With PBEsol, we obtain for Al$_{2}$Hf$_{2}$O$_{7}$ (space group C2/m) a volume of the conventional unit cell of 263.0 Å³, a number of atoms in the cell of 22 and a volume per atom of 11.96 Å³.

With HSE06, we obtain for Ga$_{2}$AlAsSe$_{3}$ (space group Cm) a volume of the conventional unit cell of 345.8 Å³ and a number of atoms in the cell of 14.

Calculations on LiMnN (space group Pmn2$_{1}$) with LDA yield a volume of the conventional unit cell (Z = 2) of 54.30 Å³ and a volume per atom of 9.050 Å³.

With r2SCAN, we obtain for L12 AuAg$_{3}$ (space group Pm$\bar{3}$m) a volume of the conventional unit cell of 69.21 Å³ and a number of formula units Z of 1.

Calculations on 1T-SnSe$_{2}$ with PET-MAD (a learned potential that was trained on r2SCAN), at its own relaxed structure and not DFT's yield a volume of the conventional unit cell of 81.15 Å³, a number of formula units Z of 1 and a volume per atom of 27.05 Å³.

Calculations on BiAsTeSe$_{2}$ (space group R3m) with rev-vdW-DF2 yield a volume of the conventional unit cell (hexagonal axes, 15 atoms) of 415.4 Å³.

Calculations on Sr2TiSnO6 (space group C2/m) with SevenNet-l3i5 (machine-learned potential) yield a volume of the conventional unit cell (20 atoms) of 259.9 Å³.

With PBEsol, we obtain for Na$_{2}$SnS$_{3}$ (space group Cc) a volume of the conventional unit cell (24 atoms) of 581.0 Å³.

Calculations on ZrTiZnGa (space group I$\bar{4}$m2) with r2SCAN+D3(BJ)-ATM yield a volume of the conventional unit cell of 133.7 Å³ and a number of formula units Z of 2.

With r2SCAN, we obtain for CoSb2-type IrN$_{2}$ a volume of the conventional unit cell of 111.0 Å³ and a number of atoms in the cell of 12.

Calculations on NbW$_{6}$ (space group Fmmm) with PBE yield a volume of the conventional unit cell of 458.8 Å³ and a number of formula units Z of 4.

Calculations on NaH (space group Fm$\bar{3}$m) with PBEsol yield a volume of the conventional unit cell (8 atoms) of 109.1 Å³.